DFT results

O$_6$PdSr$_4$ in R$\bar{3}$c by HSE06 → calculated E$_g$^dir 3.32 eV
Sc2SbSe in P-6m2 by r²SCAN → mean Bader basin volume V$_{Bader}$ of Sc 12.1 Å3, mean Bader basin volume V$_{Bader}$ of Sb 37.5 Å3, mean Bader basin volume V$_{Bader}$ of Se 32.0 Å3
Br$_{14}$FeZr$_6$ in Cmce by r2SCAN+rVV10 → energy above hull (E$_{hull}$) 0.0 meV per atom, cohesive energy 4.46 eV/atom, ρ 4.64 g/cm3
Ga$_2$Ho$_3$Ni$_6$ in Im$\bar{3}$m by r²SCAN → ρ 9.64 g/cm3, E$_{compound}$ − E$_{competing}$ phases -19 meV per atom, DOS at the Fermi level 0.61 per eV per atom
MgNiO$_2$ in I4$_1$/amd, at 600 K by r2SCAN+U → phonon thermal conductivity (κ$_{ph}$) 16 W/m·K, lattice contribution to thermal conductivity in the isotopically pure limit 16 W/m·K, κ$_{lat}$ (grain size 100 nm) 7.7 W/m·K, phonon thermal diffusivity 3.8 mm²/s, C$_V$ 4.21 MJ/(m³ K), heat-capacity-weighted phonon–phonon linewidth in per cent of frequency 2.6
alpha-sodium orthophosphate, at 300 K by r²SCAN → force from third-order IFCs as % of that from second-order IFCs at classical thermal displacements 16, tunnelling contribution as a percentage of thermal conductivity 68
GeMnSr in P4/nmm, at 600 K by r2SCAN+rVV10 → force from third-order IFCs as % of that from second-order IFCs at classical thermal displacements 26, percent 4-phonon contribution to τ⁻¹ of heat-carrying phonons 14, tunnelling contribution as a percentage of thermal conductivity 4
Hf3Rh4Al in P4/mmm by r²SCAN → Fermi-level DOS including spin-orbit effects 0.59 per eV per atom, E$_{coh}$ (SOC) 6.29 eV/atom
CsCeMo2O8 in P-3m1 by r2SCAN+U → energy above hull (E$_{hull}$) 32 meV per atom, ρ 3.64 g/cm3
BaCo$_2$O$_8$P$_2$ in P$\bar{3}$ by r2SCAN+U → bandgap pressure coefficient α$_P$ -6.8 meV/GPa, calculated volumetric deformation potential of the energy gap 0.54 eV, calculated logarithmic volume derivative of the minimum direct bandgap 0.41 eV, d(log moment)/d(log volume) 0.02, hydrostatic bulk modulus 78.3 GPa
wurtzite ZnS in P63mc by HSE06 → calculated band gap 3.44 eV [expt.: band gap = 3.91 eV (2H, 2 K, gap at Gamma)]
BO$_3$Sb in Cc by r2SCAN+rVV10 → in-plane effective electron mass m*$_e$,∥ 2.2 m₀, electron density-of-states effective mass 2.6 m₀, effective density of states in the conduction band at room temperature 1.1e+20 cm^-3, energy difference between the first and second conduction bands 0.96 eV, effective hole mass 1.3 m₀, in-plane effective mass of holes 1.5 m₀
AgBaF$_7$Mg in P2$_1$/c by r²SCAN → electron effective mass along a 22 m₀
AgCl$_4$KMn in P2$_1$/m by r2SCAN+U+rVV10 → per-atom electron population of the occupied K(3p) states 6.0, occupied K 3p band center relative to the valence band maximum -12.27 eV, per-atom electron population of the occupied Ag(4d) states 9.9, occupied Ag 4d band center relative to the valence band maximum -1.66 eV, per-atom electron population of the occupied Mn(3d) states 5.2, occupied Mn 3d band center relative to the valence band maximum -2.77 eV
tantalum(100) deposited on hafnium germanate (001) by r2SCAN+rVV10 (remark: this method failed a lab check: work of separation) → work of separation (WoS) 2.28 J m⁻²
trichromium tetroxide in I4$_1$/amd, at 300 K by r2SCAN+U → median mean free path Λ of thermal energy carriers 120 nm, median v$_g$ (heat carriers) 3.8 km/s, τ$_{median}$ of heat-conducting phonons 25 ps
Pd$_3$ScSn$_2$ in Cmmm by r²SCAN → plasma frequency 4.24 eV, √⟨v_F²⟩ 5.54 ×10⁵ m/s, ρ·λ 16.9 ×10⁻¹⁶ Ω m², minimum plasma frequency 3.31 eV, largest principal plasma frequency 4.77 eV, product of resistivity and electron mean free path along the most favourable axis 13.2 ×10⁻¹⁶ Ω m²
Ba2PtAgN in P4/mmm by r2SCAN+rVV10 → D(E$_F$) 0.36 per eV per atom
a-ZrO$_2$ with a Hf$_3$Ni metal gate by r²SCAN (remark: a learned potential made the glass; this method failed a lab check: effective work function on HfO₂) → EWF 3.70 eV
Ir2O2F3 in C2/c by r²SCAN → rms displacement of F along the a axis at 298 K 0.086 angstrom, F rms displacement from equilibrium along b, ⟨u_b²⟩^(1/2), at 298 K 0.085 angstrom, rms thermal displacement of F atoms parallel to c at 298 K 0.095 angstrom
AcAgBaS$_3$ in Cmcm by r2SCAN+rVV10 → energy above hull (E$_{hull}$) 9 meV per atom, cohesive energy 5.02 eV/atom, ρ 5.78 g/cm3, ΔH$_f$ (incl. SOC) -1.936 eV/atom
Ca$_4$N$_4$Ti in P$\bar{1}$ by r2SCAN shifted to the HSE06 gap → calculated absorption onset relative to the band gap 0.46 eV, direct absorption onset at α = 10 μm⁻¹ 3.19 eV, 589 nm absorption coefficient due to k-conserving transitions 0.00 per μm, ideal solar conversion efficiency of a 0.5 micron thick PV cell without phonon-assisted absorption 5.3 %
TaAsO4 in Pc by r²SCAN → conduction-band effective mass 1.50 m₀
Sr2Ga5Ge3 in P-4m2 by r²SCAN → avg. Bader charge (Sr) 1.41 e, avg. Bader charge (Ga) -0.26 e, avg. Bader charge (Ge) -0.50 e
CH$_4$N$_8$O$_4$ in Pc by r2SCAN+rVV10 → energy spacing of the two uppermost valence bands 0.00 eV
Ba3GaSb3 in Pnma by r2SCAN + SOC → spin splitting of the valence band 0.00 meV, k-linear spin-splitting coefficient of the valence band 0.00 eV Å, CB spin splitting 0.00 meV, conduction-band spin-splitting constant α 0.00 eV Å
Mn6CoRh in P4/mmm by r²SCAN → bare intraband plasma frequency ħω_p 3.12 eV, minimum principal-axis bare plasma energy ħω_p,min 3.02 eV, position of the lowest plasmon resonance 12.19 eV, absorptance averaged over the solar spectrum in the opaque limit 42 %, VLT (10 nm film) 15 %, bandwidth of hyperbolic dispersion 0.00 eV
Ba$_3$Mo$_2$O$_{18}$P$_4$ in P$\bar{1}$ by r2SCAN+U and HSE06 → frequency of the highest polar LO mode 1173 cm^-1
vanadium tribromide in P$\bar{1}$, at 600 K by r2SCAN+U+rVV10 → force from third-order IFCs as % of that from second-order IFCs at classical thermal displacements 29, percent 4-phonon contribution to τ⁻¹ of heat-carrying phonons 17, tunnelling contribution as a percentage of thermal conductivity 14
BaHfO$_6$SnSr in F$\bar{4}$3m by r²SCAN → bulk modulus divided by modulus of rigidity 1.64, longitudinal sound velocity v$_L$ 6.46 km/s, shear-wave speed c$_s$ 3.75 km/s, v$_m$ 4.16 km/s, Debye temperature 514 K, lower limit of lattice thermal conductivity 1.3 W/m·K
MgAl$_2$C$_2$(0001) deposited on zinc chromite (111) by r2SCAN+rVV10 → work of separation (WoS) 1.05 J m⁻², minimum interfacial distance 1.80 angstrom, interfacial dipole shift -1.18 eV
Ti host with Pd solute at T = 600 K by r²SCAN → grain boundary segregation free energy -0.324 eV, most negative segregation energy -0.396 eV, solute-induced volume change ΔV per solute atom -4.194 Å3